DFT results

Task: estimate the RPBE result for Cd₂Mg₃ZnO₆ (space group Cm).
Answer: unit cell volume (24 atoms) 342.9 Å³